Computed values

La3Ni2Si3 in Cmcm
functional: r2SCAN
unit cell volume (Z = 4): 676.8 Å³

SrTiO3 in P4mm
functional: PBEsol
cell volume: 59.21 Å³
number of atoms in the cell: 5

L21 Ni2TaAl
functional: r2SCAN-L
conventional cell volume: 211.5 Å³
number of formula units Z: 4
volume per atom: 13.22 Å³

HfZr2 in P6/mmm
functional: PET-OMat-S (machine-learned potential)
volume of the conventional unit cell (3 atoms): 68.40 Å³
volume per atom: 22.80 Å³

RuCo2PtSi8 in P4/mmm
functional: RPBE
volume of the unit cell (Z = 1): 175.0 Å³

SnZn2O3 in P3m1
functional: SevenNet-0 (machine-learned potential)
volume of the conventional unit cell: 174.6 Å³
number of formula units Z: 2

MoP in I41md
functional: PBE
unit-cell volume: 116.6 Å³
number of atoms in the cell: 8

Zn3Fe2Al4Te12 in I-42m
functional: HSE06+D3
volume of the conventional unit cell (42 atoms): 1197 Å³

Ho2NiSn6 in Cmmm
functional: r2SCAN
volume of the unit cell (18 atoms): 430.6 Å³

W2MoGe2Si4 in Cm
functional: PBE
unit cell volume (Z = 2): 256.5 Å³
volume per atom: 14.25 Å³

Nb2CrCo3 in R-3m
functional: r2SCAN
cell volume V (hexagonal axes, Z = 3): 236.9 Å³

TiTaAl4 in F222
functional: EAM (force field)
unit cell volume: 420.2 Å³
number of formula units Z: 4

CuMg in Pm-3m
functional: r2SCAN
conventional cell volume (Z = 1): 30.52 Å³
volume per atom: 15.26 Å³

Ba2BiSbTe5 in Cmc21
functional: r2SCAN+rVV10
conventional cell volume (Z = 4): 1346 Å³

BaSiB2O6 in P21/c
functional: r2SCAN
unit cell volume: 456.8 Å³
number of atoms in the cell: 40
volume per atom: 11.42 Å³

Y2Mg4C3Se in P21/m
functional: r2SCAN
unit cell volume: 1414 Å³
number of atoms in the cell: 80

ZnGaAlTeSe3 in P1
functional: r2SCAN+rVV10
unit cell volume: 177.7 Å³
number of atoms in the cell: 7
volume per atom: 25.38 Å³

ZrAl in Pnma
functional: PET-OMat-S (machine-learned potential)
unit cell volume: 155.9 Å³
number of atoms in the cell: 8

Ti2FePtSb2 in I-42d
functional: MACE-MPA-0 (machine-learned potential)
conventional cell volume (Z = 4): 435.1 Å³
volume per atom: 18.13 Å³

Ge11C in P3m1
functional: MACE-MPA-0 (machine-learned potential)
cell volume: 261.7 Å³
number of formula units Z: 1
volume per atom: 21.81 Å³

L12 Ni3Pt in Pm-3m
functional: PBEsol
cell volume (Z = 1): 46.63 Å³

NiP2 in Pnnm
functional: r2SCAN
conventional cell volume (Z = 2): 82.05 Å³

C8H6Se2 in P21/c
functional: rVV10
cell volume (Z = 2): 384.8 Å³

La5PdGe2 in Pbam
functional: r2SCAN
unit-cell volume: 475.2 Å³
number of atoms in the cell: 16